HfZrGe<sub>2</sub>O<sub>8</sub> (Pm, no. 6) | PBEsol | cell volume (12 atoms) 135.2 Å³
InAl3As3Sb (P3m1) | r2SCAN | unit cell volume 206.6 Å³ | number of formula units Z 1 | volume per atom 25.83 Å³
MnThI<sub>6</sub> (R3, no. 146) | r2SCAN+U+rVV10 | unit-cell volume (hexagonal axes) 988.6 Å³ | number of atoms in the cell 24 | volume per atom 41.19 Å³
Mg2Zn5S7 (R3m) | PET-OMat-S (machine-learned potential) | unit-cell volume (hexagonal axes, 42 atoms) 882.3 Å³ | volume per atom 21.01 Å³
Sr<sub>4</sub>BaZn (P4/mmm, no. 123) | HSE06 | unit cell volume 296.6 Å³ | number of atoms in the cell 6
FeCoPdNi (Pmmm, no. 47) | MACE-MPA-0 (machine-learned potential) | unit cell volume (4 atoms) 50.11 Å³
NbGe<sub>2</sub>Sb (R3m, no. 160) | RPBE | unit-cell volume (hexagonal axes) 259.9 Å³ | number of atoms in the cell 12
CaMnFeAs<sub>2</sub> (I-4m2, no. 119) | PET-OMat-S (machine-learned potential) | unit-cell volume 177.9 Å³ | number of formula units Z 2 | volume per atom 17.79 Å³
La<sub>3</sub>ScI<sub>4</sub>Br<sub>4</sub> (Cm, no. 8) | rVV10 | volume of the conventional unit cell (Z = 2) 860.3 Å³
GeSiS<sub>3</sub> (P2<sub>1</sub>/c, no. 14) | r2SCAN+rVV10 | unit cell volume (Z = 4) 462.6 Å³
Hg3MgS3Se (Pm) | PET-MAD-S 1.6 (machine-learned potential) | volume of the conventional unit cell 209.5 Å³ | number of formula units Z 1
LiCaMgSiN<sub>3</sub> (C2/m, no. 12) | HSEsol | cell volume V 317.8 Å³ | number of formula units Z 4 | volume per atom 11.35 Å³